Calculated properties

According to DFT-PBEsol, tetragonal Tl3AuTi4 [P4/mmm, tetragonal] has a lowest ω_opt(Γ) (< 0 if imaginary) of 47.09 cm^-1. According to DFT-PBEsol, tetragonal Ni2YbSi2 [I4/mmm, tetragonal] (+1.5% biaxial strain in the (100) plane) has a lowest ω_opt(Γ) (< 0 if imaginary) of 127.5 cm^-1. According to MACE-MPA-0+D3(BJ) (machine-learned potential), Rb2BaCd2O4 [C2/m] (on the lattice of Cs2BaCd2O4) has a lowest ω_opt(Γ) (< 0 if imaginary) of 48.23 cm^-1. At the rVV10 level, TaSe2 [R-3m] shows a lowest ω_opt(Γ) (< 0 if imaginary) of 132.5 cm^-1. According to PET-OMat-S (machine-learned potential), rhombohedral Sn6AuNi5 [R-3, rhombohedral] (at 4 GPa) has a lowest ω_opt(Γ) (< 0 if imaginary) of 68.21 cm^-1. At the DFT-PBEsol level, rhombohedral Ge7S3Se4 [R3m, rhombohedral] shows a lowest ω_opt(Γ) (< 0 if imaginary) of 36.72 cm^-1, a mean κ_lat (T = 300 K) of 1.652 W/m-K, a κ_L perpendicular to c at 300 K of 1.783 W/m-K, a c-axis κ_lat at 300 K of 1.390 W/m-K and a directionally averaged lattice thermal conductivity at 300 K without isotope scattering of 1.662 W/m-K. At the hybrid DFT (HSE06) level, tetragonal ordered WGe0.5Si1.5 [P4mm, tetragonal] shows a lowest ω_opt(Γ) (< 0 if imaginary) of 136.8 cm^-1. According to DFT-PBEsol, monoclinic Ga3InAsSb3 [Cm, monoclinic] has a lowest ω_opt(Γ) (< 0 if imaginary) of 36.59 cm^-1. At the BEEF-vdW level, LiIrS2 [R-3m] (remark: doubtful: the result may have an error that comes from the set-up or the analysis) shows a lowest ω_opt(Γ) (< 0 if imaginary) of 219.1 cm^-1. At the DFT-PBEsol level, tetragonal AlB3N4 [P-4m2, tetragonal] (-1.5% uniaxial strain along [110]) shows a lowest ω_opt(Γ) (< 0 if imaginary) of 271.2 cm^-1, a mean κ_lat (T = 300 K) of 241.2 W/m-K, a κ_L perpendicular to c at 300 K of 283.9 W/m-K, a c-axis κ_lat at 300 K of 155.6 W/m-K and a directionally averaged lattice thermal conductivity at 300 K without isotope scattering of 267.4 W/m-K. According to PET-OMAD-S (machine-learned potential), hexagonal ordered Mg0.5Zn1.5Ag [P6/mmm, hexagonal] has a lowest ω_opt(Γ) (< 0 if imaginary) of -39.88 cm^-1. According to PET-OMat-S (machine-learned potential), Y3Ni2Au [P4/mmm] has a lowest ω_opt(Γ) (< 0 if imaginary) of 50.22 cm^-1. According to hybrid DFT (HSE06), monoclinic ZrAg2RbKTe4 [P2, monoclinic] has a lowest ω_opt(Γ) (< 0 if imaginary) of 32.85 cm^-1. At the rVV10 level, SnH4 [C2/c] (at 3 GPa) shows a lowest ω_opt(Γ) (< 0 if imaginary) of 45.18 cm^-1. At the PET-OMat-S (machine-learned potential) level, MgCd3Zn2Se6 [P3m1] shows a lowest ω_opt(Γ) (< 0 if imaginary) of 24.18 cm^-1. At the DFT-PBEsol level, MgY3O [Pm-3m] (on the lattice of MgSc3O) shows a lowest ω_opt(Γ) (< 0 if imaginary) of 133.8 cm^-1. At the PET-OMAD-S (machine-learned potential) level, trigonal NiCs2TeO6 [P-3m1, trigonal] shows a lowest ω_opt(Γ) (< 0 if imaginary) of 40.03 cm^-1. At the DFT (r2SCAN) level, orthorhombic NiGe [Pnma] shows a lowest ω_opt(Γ) (< 0 if imaginary) of 104.4 cm^-1. At the DFT (LDA) level, rhombohedral ZnSiSe3 [R-3, rhombohedral] (remark: doubtful: it relaxed to a cell whose proportions differ from the given one's by over 8%) shows a lowest ω_opt(Γ) (< 0 if imaginary) of 36.87 cm^-1. According to DFT-PBEsol, rhombohedral AlGaSc3N5 [R3m, rhombohedral] has a lowest ω_opt(Γ) (< 0 if imaginary) of 60.36 cm^-1. At the DFT (r2SCAN) level, cubic FeBaO3 [Pm-3m, cubic] (+1.2% biaxial strain in the (111) plane) shows a lowest ω_opt(Γ) (< 0 if imaginary) of -108.0 cm^-1. According to DFT (r2SCAN), monoclinic SnPb2MgTe4 [C2/m, monoclinic] has a lowest ω_opt(Γ) (< 0 if imaginary) of 37.59 cm^-1. According to DFT-PBEsol, Ba2Cu2In [Immm] has a lowest ω_opt(Γ) (< 0 if imaginary) of 68.87 cm^-1. According to hybrid DFT (HSE06), cubic SnCuMgLi [F-43m, cubic] has a lowest ω_opt(Γ) (< 0 if imaginary) of 126.6 cm^-1. According to DFT-PBEsol, triclinic SnAgF6 [P-1, triclinic] has a lowest ω_opt(Γ) (< 0 if imaginary) of 67.44 cm^-1. According to DFT-PBEsol, tetragonal SnHgCuNaSe4 [I-4, tetragonal] has a lowest ω_opt(Γ) (< 0 if imaginary) of 31.26 cm^-1. According to EAM (force field), MoTa2W3 [Cmm2] has a lowest ω_opt(Γ) (< 0 if imaginary) of 54.95 cm^-1. At the MACE-MPA-0 (machine-learned potential) level, hexagonal LiInO2 [P6_3/mmc, hexagonal] shows a lowest ω_opt(Γ) (< 0 if imaginary) of -147.2 cm^-1. At the MACE-MPA-0 (machine-learned potential) level, In3Al3P5Sb [P3m1] shows a lowest ω_opt(Γ) (< 0 if imaginary) of 31.90 cm^-1. At the r2SCAN+rVV10 level, rhombohedral Mo3Te5Se [R3, rhombohedral] shows a lowest ω_opt(Γ) (< 0 if imaginary) of 96.78 cm^-1. At the DFT-PBEsol level, AuSiAs [R3m] (+1.5% uniaxial strain along [11-20]) shows a lowest ω_opt(Γ) (< 0 if imaginary) of 77.73 cm^-1. At the DFT-PBEsol level, BaPdInZn2 [I4mm] shows a lowest ω_opt(Γ) (< 0 if imaginary) of 12.86 cm^-1.